Formula & Symmetry & Theory & Result \\
\hline
HfSnSe4 & Cmmm & DFT (PBEsol) & unit cell volume 315.1 Å³; number of formula units Z 2; volume per atom 26.26 Å³ \\
scandium indium gallium sulfide (Sc$_2$InGaS$_6$) & P-6m2, #187 & DFT (PBEsol) & cell volume 216.3 Å³; number of atoms in the cell 10; volume per atom 21.63 Å³ \\
potassium strontium phosphide (KSrP) & P6$_3$/mmc, #194 & r²SCAN+rVV10 & unit cell volume (6 atoms) 165.7 Å³; volume per atom 27.62 Å³ \\
cesium protactinium selenide (CsPaSe$_3$) & Cmcm, #63 & r²SCAN+rVV10 & volume of the conventional unit cell (Z = 4) 666.4 Å³ \\
zirconium tungsten molybdenum silicide (Zr$_4$W$_3$Mo$_3$Si$_2$) & P-6m2, #187 & DFT (r2SCAN) & unit-cell volume (12 atoms) 210.5 Å³ \\
cubic CsHgCl3 & Pm-3m & TPSS & cell volume 156.7 Å³; number of atoms in the cell 5 \\
ScPtBi & F-43m & DFT (r2SCAN) & unit cell volume (Z = 4) 273.0 Å³ \\
hafnium titanium indium nitride (HfTiInN) & P-3m1, #164 & DFT (r2SCAN) & unit cell volume (8 atoms) 124.6 Å³ \\
wolframite-type gallium niobate & - & DFT (PBEsol) & cell volume (12 atoms) 127.2 Å³ \\
alpha-SnO & P4/nmm & DFT (LDA) & volume of the unit cell 67.78 Å³; number of formula units Z 2 \\
cadmium tin bismuth antimonide (Cd$_2$Sn$_2$Bi$_3$Sb) & C2, #5 & DFT (r2SCAN) & volume of the conventional unit cell 597.4 Å³; number of atoms in the cell 16 \\
CsTaAsPO8 & Cm & DFT (r2SCAN) & volume of the conventional unit cell (Z = 2) 415.5 Å³ \\
Zn-La compound Zn$_4$La & I4/mmm, #139 & PET-MAD-S 1.6 (machine-learned potential) & cell volume (Z = 2) 188.5 Å³ \\
gallium yttrium nitride (Ga$_4$Y$_3$N$_7$) & R3m, #160 & PET-OMat-S (machine-learned potential) & unit-cell volume (hexagonal axes, Z = 3) 500.1 Å³; volume per atom 11.91 Å³ \\
WSi$_3$O$_8$ & Cmmm, #65 & PBE+U & volume of the conventional unit cell (24 atoms) 214.7 Å³ \\
Co-Cu compound CoCu$_3$ & Cmme, #67 & PET-OMat-S (machine-learned potential) & cell volume V 186.2 Å³; number of formula units Z 4 \\
C$_7$F$_9$N & Fdd2, #43 & r²SCAN+D3(BJ) & unit cell volume (136 atoms) 1690 Å³; volume per atom 12.43 Å³ \\
Ba-Sr-Ca-Ag compound Ba$_2$SrCaAg & P4/mmm, #123 & vdW-DF-cx & unit cell volume 231.7 Å³; number of atoms in the cell 5; volume per atom 46.34 Å³ \\
GePb$_2$Si$_2$C$_4$Sn & P1, #1 & DFT (r2SCAN) & unit-cell volume (10 atoms) 161.9 Å³ \\
RbLiNa2SeS & Imm2 & vdW-DF2 & unit cell volume 674.6 Å³; number of formula units Z 4 \\
BeGe$_2$P$_2$ & F222, #22 & r²SCAN+rVV10 & volume of the unit cell 2204 Å³; number of formula units Z 24 \\
HfSnS4 & P-3m1 & r²SCAN+rVV10 & volume of the conventional unit cell (24 atoms) 543.5 Å³; volume per atom 22.64 Å³ \\
LuBO$_3$ (lutetium borate) & P-62c, #190 & PBE0 & unit cell volume (Z = 4) 247.8 Å³ \\
manganese iron fluoride (Mn$_4$Fe$_4$F$_{25}$) & P1, #1 & r²SCAN+U & cell volume V (Z = 1) 433.9 Å³; volume per atom 13.15 Å³ \\